| formula | method | remark | result |
|---|---|---|---|
| a-Se-Ge-As-S (27 at.% Ge, 23 at.% As and 19 at.% S, balance Se) | r2SCAN+rVV10 | a learned potential made the glass | harmonic specific heat at 500 K 0.360 J/(g K); harmonic specific heat at 600 K 0.363 J/(g K) |
| a-Si₂₆.₄Al₇Ca₅.₄O₄₅.₉N₁₅.₃ | r2SCAN+rVV10 | a learned potential made the glass | harmonic specific heat at 500 K 0.952 J/(g K); harmonic specific heat at 600 K 1.01 J/(g K) |
| a-Hf-Ta-Zr-O (cation ratio Hf:Ta:Zr = 57:29:14) | r2SCAN+rVV10 | a learned potential made the glass | harmonic specific heat at 100 K 0.124 J/(g K); harmonic specific heat at 150 K 0.184 J/(g K); harmonic specific heat at 200 K 0.230 J/(g K); harmonic specific heat at 250 K 0.266 J/(g K); harmonic specific heat at 300 K 0.292 J/(g K); harmonic specific heat at 400 K 0.326 J/(g K) |
| a-Si-B-O (cation ratio Si:B = 52:48) | r2SCAN+rVV10 | a learned potential made the glass; the cells have voids | harmonic specific heat at 100 K 0.297 J/(g K); harmonic specific heat at 150 K 0.445 J/(g K); harmonic specific heat at 200 K 0.575 J/(g K); harmonic specific heat at 250 K 0.690 J/(g K); harmonic specific heat at 300 K 0.790 J/(g K); harmonic specific heat at 400 K 0.950 J/(g K) |
| a-(Hf₀.₉₃Ti₀.₀₇)O₂ | r2SCAN+rVV10 | a learned potential made the glass | harmonic specific heat at 100 K 0.118 J/(g K); harmonic specific heat at 150 K 0.175 J/(g K); harmonic specific heat at 200 K 0.221 J/(g K); harmonic specific heat at 250 K 0.255 J/(g K); harmonic specific heat at 300 K 0.280 J/(g K); harmonic specific heat at 400 K 0.313 J/(g K) |
| amorphous Si72B11Al10La7 oxynitride with 38% N | r2SCAN+rVV10 | a learned potential made the glass | harmonic specific heat at 500 K 0.868 J/(g K); harmonic specific heat at 600 K 0.928 J/(g K) |
| a-Zn-W-Ga-O (cation ratio Zn:W:Ga = 77:14:9) | r2SCAN+rVV10 | a learned potential made the glass | harmonic specific heat at 500 K 0.505 J/(g K); harmonic specific heat at 600 K 0.520 J/(g K) |
| a-Se-Sb-Ge (32 at.% Sb and 5 at.% Ge, balance Se) | r2SCAN+rVV10 | a learned potential made the glass | harmonic specific heat at 500 K 0.266 J/(g K); harmonic specific heat at 600 K 0.267 J/(g K) |
| a-Hf-Si-Zr-Al-O (cation ratio Hf:Si:Zr:Al = 48:25:17:10) | r2SCAN+rVV10 | a learned potential made the glass | harmonic specific heat at 100 K 0.145 J/(g K); harmonic specific heat at 150 K 0.220 J/(g K); harmonic specific heat at 200 K 0.281 J/(g K); harmonic specific heat at 250 K 0.328 J/(g K); harmonic specific heat at 300 K 0.365 J/(g K); harmonic specific heat at 400 K 0.414 J/(g K) |
| a-Ta-B-N-Nb (26 at.% B, 6 at.% N and 6 at.% Nb, balance Ta) | r²SCAN | a learned potential made the glass | harmonic specific heat at 100 K 0.105 J/(g K); harmonic specific heat at 150 K 0.133 J/(g K); harmonic specific heat at 200 K 0.152 J/(g K); harmonic specific heat at 250 K 0.165 J/(g K); harmonic specific heat at 300 K 0.174 J/(g K); harmonic specific heat at 400 K 0.185 J/(g K) |
| a-Al-Lu-Hf-Si-O (cation ratio Al:Lu:Hf:Si = 52:21:18:9) | r2SCAN+rVV10 | a learned potential made the glass | harmonic specific heat at 100 K 0.151 J/(g K); harmonic specific heat at 150 K 0.236 J/(g K); harmonic specific heat at 200 K 0.308 J/(g K); harmonic specific heat at 250 K 0.365 J/(g K); harmonic specific heat at 300 K 0.409 J/(g K); harmonic specific heat at 400 K 0.469 J/(g K) |
| a-Si-N-H-O (21 at.% N, 8 at.% H and 7 at.% O, balance Si, mass density 2.140 g cm⁻³) | r2SCAN+rVV10 | a learned potential made the glass | harmonic specific heat at 100 K 0.269 J/(g K); harmonic specific heat at 150 K 0.437 J/(g K); harmonic specific heat at 200 K 0.572 J/(g K); harmonic specific heat at 250 K 0.676 J/(g K); harmonic specific heat at 300 K 0.757 J/(g K); harmonic specific heat at 400 K 0.867 J/(g K) |
| amorphous Si72H22N6 at 1.981 g/cm³ | r2SCAN+rVV10 | a learned potential made the glass | harmonic specific heat at 100 K 0.312 J/(g K); harmonic specific heat at 150 K 0.489 J/(g K); harmonic specific heat at 200 K 0.629 J/(g K); harmonic specific heat at 250 K 0.733 J/(g K); harmonic specific heat at 300 K 0.809 J/(g K); harmonic specific heat at 400 K 0.909 J/(g K) |
| a-Al-Ti-O (cation ratio Al:Ti = 79:21) | r2SCAN+rVV10 | a learned potential made the glass | harmonic specific heat at 100 K 0.217 J/(g K); harmonic specific heat at 150 K 0.386 J/(g K); harmonic specific heat at 200 K 0.535 J/(g K); harmonic specific heat at 250 K 0.656 J/(g K); harmonic specific heat at 300 K 0.751 J/(g K); harmonic specific heat at 400 K 0.880 J/(g K) |
| amorphous Bi61Zr31Ba8 oxide | r2SCAN+rVV10 | a learned potential made the glass; the cells have voids | harmonic specific heat at 500 K 0.313 J/(g K); harmonic specific heat at 600 K 0.320 J/(g K) |
| amorphous Pb40Bi35Ga25 oxide | r2SCAN+rVV10 | a learned potential made the glass | harmonic specific heat at 100 K 0.140 J/(g K); harmonic specific heat at 150 K 0.181 J/(g K); harmonic specific heat at 200 K 0.211 J/(g K); harmonic specific heat at 250 K 0.232 J/(g K); harmonic specific heat at 300 K 0.246 J/(g K); harmonic specific heat at 400 K 0.264 J/(g K) |
| a-Si₂₂.₉La₁₄.₆O₅₁.₈N₁₀.₆ | r2SCAN+rVV10 | a learned potential made the glass | harmonic specific heat at 100 K 0.192 J/(g K); harmonic specific heat at 150 K 0.282 J/(g K); harmonic specific heat at 200 K 0.353 J/(g K); harmonic specific heat at 250 K 0.411 J/(g K); harmonic specific heat at 300 K 0.457 J/(g K); harmonic specific heat at 400 K 0.525 J/(g K) |
| Fe-Co-B-C amorphous alloy (31 at.% Co, 13 at.% B and 6 at.% C, balance Fe) | r²SCAN | a learned potential made the glass | harmonic specific heat at 500 K 0.488 J/(g K); harmonic specific heat at 600 K 0.496 J/(g K) |
| a-Te-S-As (45 at.% S and 5 at.% As, balance Te) | r2SCAN+rVV10 | a learned potential made the glass | harmonic specific heat at 500 K 0.297 J/(g K); harmonic specific heat at 600 K 0.299 J/(g K) |
| Ta-Ti amorphous alloy (24 at.% Ti, balance Ta) | r²SCAN | a learned potential made the glass; some cells are partly ordered | harmonic specific heat at 100 K 0.120 J/(g K); harmonic specific heat at 150 K 0.143 J/(g K); harmonic specific heat at 200 K 0.153 J/(g K); harmonic specific heat at 250 K 0.158 J/(g K); harmonic specific heat at 300 K 0.160 J/(g K); harmonic specific heat at 400 K 0.163 J/(g K) |
| a-(Al₀.₇₁B₀.₂₉)₂O₃ | r2SCAN+rVV10 | a learned potential made the glass | harmonic specific heat at 100 K 0.232 J/(g K); harmonic specific heat at 150 K 0.407 J/(g K); harmonic specific heat at 200 K 0.565 J/(g K); harmonic specific heat at 250 K 0.698 J/(g K); harmonic specific heat at 300 K 0.807 J/(g K); harmonic specific heat at 400 K 0.965 J/(g K) |
| a-La-Al-Hf-O (cation ratio La:Al:Hf = 60:21:19) | r2SCAN+rVV10 | a learned potential made the glass | harmonic specific heat at 500 K 0.397 J/(g K); harmonic specific heat at 600 K 0.408 J/(g K) |
| Zr-Nb amorphous alloy (22 at.% Nb, balance Zr) | r²SCAN | a learned potential made the glass | harmonic specific heat at 100 K 0.203 J/(g K); harmonic specific heat at 150 K 0.237 J/(g K); harmonic specific heat at 200 K 0.251 J/(g K); harmonic specific heat at 250 K 0.259 J/(g K); harmonic specific heat at 300 K 0.263 J/(g K); harmonic specific heat at 400 K 0.267 J/(g K) |
| a-Hf₂₂Al₁₈.₈O₃₃.₂N₂₆ | r2SCAN+rVV10 | a learned potential made the glass | harmonic specific heat at 500 K 0.404 J/(g K); harmonic specific heat at 600 K 0.421 J/(g K) |
| a-Si₂₉.₃Ca₁₃.₂O₂₈.₇N₂₈.₇ | r2SCAN+rVV10 | a learned potential made the glass | harmonic specific heat at 500 K 0.913 J/(g K); harmonic specific heat at 600 K 0.966 J/(g K) |
| Fe-Co-Ta amorphous alloy (30 at.% Co and 13 at.% Ta, balance Fe) | r²SCAN | a learned potential made the glass; some cells are partly ordered | harmonic specific heat at 500 K 0.331 J/(g K); harmonic specific heat at 600 K 0.333 J/(g K) |
| amorphous Fe70B25Co5 | r²SCAN | a learned potential made the glass | harmonic specific heat at 500 K 0.521 J/(g K); harmonic specific heat at 600 K 0.531 J/(g K) |
| a-IGZO (In:Ga:Zn = 44:28:28) | r2SCAN+rVV10 | a learned potential made the glass | harmonic specific heat at 500 K 0.485 J/(g K); harmonic specific heat at 600 K 0.499 J/(g K) |
| a-Sn-Zn-Zr-O (cation ratio Sn:Zn:Zr = 56:38:6) | r2SCAN+rVV10 | a learned potential made the glass | harmonic specific heat at 500 K 0.479 J/(g K); harmonic specific heat at 600 K 0.494 J/(g K) |
| a-Hf-Al-Zr-Ti-O (cation ratio Hf:Al:Zr:Ti = 45:26:22:7) | r2SCAN+rVV10 | a learned potential made the glass | harmonic specific heat at 100 K 0.139 J/(g K); harmonic specific heat at 150 K 0.218 J/(g K); harmonic specific heat at 200 K 0.283 J/(g K); harmonic specific heat at 250 K 0.333 J/(g K); harmonic specific heat at 300 K 0.370 J/(g K); harmonic specific heat at 400 K 0.418 J/(g K) |
| a-Ge-Te-Se (32 at.% Te and 24 at.% Se, balance Ge) | r2SCAN+rVV10 | a learned potential made the glass | harmonic specific heat at 500 K 0.268 J/(g K); harmonic specific heat at 600 K 0.269 J/(g K) |
| amorphous Al64Hf36 oxide | r2SCAN+rVV10 | a learned potential made the glass | harmonic specific heat at 100 K 0.143 J/(g K); harmonic specific heat at 150 K 0.233 J/(g K); harmonic specific heat at 200 K 0.312 J/(g K); harmonic specific heat at 250 K 0.375 J/(g K); harmonic specific heat at 300 K 0.424 J/(g K); harmonic specific heat at 400 K 0.489 J/(g K) |